DFT results

monoclinic In4 S3 Se2 (C2/m) by r²SCAN+rVV10 -> total magnetic moment per atom 0.00 μB/atom
FeScF6 (Fm-3m) by HSE06 -> computed direct band gap 5.71 eV
C10H8ClN3O2Zn (P-1) by r²SCAN+rVV10 -> average QTAIM atomic volume of Zn 10.9 Å³, average QTAIM atomic volume of C 9.4 Å³, average QTAIM atomic volume of O 16.7 Å³, average QTAIM atomic volume of N 11.6 Å³, average QTAIM atomic volume of H 6.0 Å³, average QTAIM atomic volume of Cl 33.7 Å³
tetragonal Nb1 Pt1 Ru2 (P4/mmm) by r²SCAN -> 450 nm reflectance 67 %, 550 nm reflectance 65 %, 633 nm reflectance 63 %, 650 nm reflectance 62 %
Ag2As3 (C2/m) by r²SCAN + SOC (remark: The undoped crystal's own electrons and holes change the coefficient by 10 μV/K or more up to 10¹⁹ per cm³ at 600 K and up to 10²⁰ at 900 K, and the second set's often at heavier doping and lower temperature too. Those values, of which some even have their sign reversed, hang on the gap, and on giving electrons and holes the same relaxation time. r2SCAN usually makes a gap too narrow. HSE06 gives these bands a gap of 0.75 eV) -> intrinsic Seebeck coefficient at room temperature with DOS scattering -680 μV/K, intrinsic Seebeck coefficient at 600 K with DOS scattering -370 μV/K, intrinsic Seebeck coefficient at 900 K with DOS scattering -260 μV/K
SrGeO3/NaTaO3 heterojunction, (001) orientation, at the in-plane lattice constant of SrTiO3 by a dielectric-dependent hybrid + SOC -> Ev(SrGeO3) - Ev(NaTaO3) 0.514 eV, computed energy gap of SrGeO3 2.206 eV, computed energy gap of NaTaO3 4.452 eV
hexagonal Ga5 Pt1 Zr3 (P-62m) by r²SCAN -> ΔHf -0.73 eV atom⁻¹
tetragonal Ca2 Ni1 Rh4 Sb3 (P-4m2) by r²SCAN -> d ln M/d ln V 2.14, bulk modulus 113 GPa
inverse spinel magnesium orthostannate (Imma), Al_{Mg} defect, 4c site at fractional coordinates (0.25, 0.25, 0.25), growth optimized for forming this defect by r²SCAN with HSE06 band edges -> formation energy (EF = Eg/2) -0.64 eV
orthorhombic Mg1 Sn1 Sr1 (Pnma), (001) slab, film 4.4 angstroms in thickness by GGA-PBEsol -> surface ionization potential (IP) 2.77 eV
cubic O6 Sc3 Y1 (Ia-3) by HSE06 -> computed direct band gap 5.48 eV
orthorhombic Co1 P1 V1 (Pnma) by HSE06 -> hole effective mass along the heaviest direction 2.8 m0, effective hole mass for density of states calculations 2.5 m0, valence band effective density of states Nv at room temperature 9.9e+19 cm⁻³
monoclinic Se5 Te1 Y6 (C2/m) by r²SCAN+rVV10 -> NN Y–Se separation 2.77 Å, NN Y–Te separation 3.05 Å
hexagonal Ir1 V3 Zr2 (P63/mmc) by r²SCAN -> D(E) averaged from about 0.4 eV below to about 0.4 eV above EF 0.945 states/eV per atom
tetragonal Al5 Rh1 V1 (P4/mmm) by r²SCAN -> imaginary part of the interband dielectric function at 3 eV 15, imaginary part of the interband dielectric function at 5 eV 11
rhombohedral Pd4 Sc1 Sn2 Y1 (R-3m) by r²SCAN -> V/N 18.5 Å³/atom
Er5Si3/Ge(100) stack by r²SCAN -> interfacial energy -0.603 J/m²
monoclinic Al4 Ga1 In1 N6 (Cm) by r²SCAN -> ΔHf -1.16 eV atom⁻¹
η-diiron carbide by r²SCAN -> total magnetic moment per atom 1.28 μB/atom [observed: Fe2C (ε): saturation moment per atom = 1.15 μB]
Bi2CuVO7 (P-1) by r²SCAN -> V/N 13.6 Å³/atom
Ca2MgSi2O7 (P-421m), holes by HSE06 + SOC -> Seebeck coefficient at room temperature and a carrier concentration of 1e+18 cm⁻³ 753 μV/K, Seebeck coefficient at room temperature and a carrier concentration of 1e+19 cm⁻³ 555 μV/K, Seebeck coefficient at room temperature and a carrier concentration of 1e+20 cm⁻³ 359 μV/K, Seebeck coefficient at room temperature and a carrier concentration of 1e+21 cm⁻³ 180 μV/K
tetragonal Al1 In1 N2 (I-42d), 600 K by r²SCAN -> frequency at 50% cumulative lattice thermal conductivity 70 1/cm, frequency at 90% cumulative lattice thermal conductivity 154 1/cm
Y2IrPtSi4 (Amm2), (001) surface, ending in half a plane of Y over Si by r²SCAN -> work function Φ 3.12 eV
cubic Cu4 Ga1 Zr1 (F-43m) by r²SCAN -> imaginary part of the interband dielectric function at 3 eV 12, imaginary part of the interband dielectric function at 5 eV 11
tetragonal Ca2 O1 Sc2 Si2 (I4/mmm), hole transport by r²SCAN + SOC (remark: The undoped crystal's own electrons and holes change the coefficient by 10 μV/K or more up to 10²⁰ per cm³ at 300 K, up to 10²⁰ at 600 K and up to 10²¹ at 900 K, and the second set's often at heavier doping and lower temperature too. Those values, of which some even have their sign reversed, hang on the overlap, and on giving electrons and holes the same relaxation time. r2SCAN can close a real gap) -> Seebeck coefficient at room temperature and a carrier concentration of 1e+18 cm⁻³ -20 μV/K, Seebeck coefficient at room temperature and a carrier concentration of 1e+19 cm⁻³ -20 μV/K, Seebeck coefficient at room temperature and a carrier concentration of 1e+20 cm⁻³ -13 μV/K, Seebeck coefficient at room temperature and a carrier concentration of 1e+21 cm⁻³ 16 μV/K
trigonal Ag1 O8 P2 Sb1 (P-3) by r²SCAN -> average electron effective mass 0.56 m0
monoclinic Ca1 Cr1 La1 Mn1 O6 (Pc) by r²SCAN+U -> ΔHf -2.88 eV atom⁻¹
La3Ni2Ag2Si4 (Immm) by r²SCAN -> crystallographic density Dx 6.46 g/cm^3
tetragonal Ga2 Mg1 Sn1 (P4/mmm) by r²SCAN -> 450 nm reflectance 83 %, 550 nm reflectance 85 %, 633 nm reflectance 87 %, 650 nm reflectance 87 %
trigonal F9 Ni1 Tl3 Zn2 (P-3m1) by r²SCAN+U -> average electron effective mass 1.90 m0
cubic Nb3 Sb2 Te5 (I-43m) by r²SCAN -> band center of the strongest IR absorption 223 1/cm, intensity of the strongest IR band 723 km/mol, total integrated IR intensity 1241 km/mol, largest ωLO among the polar modes 232 1/cm
monoclinic gadolinium oxide (C2/m), same cell size and shape as In2O3 by GGA-PBEsol -> lowest q = 0 optical phonon frequency ν_opt (minus sign if imaginary) 51.02 1/cm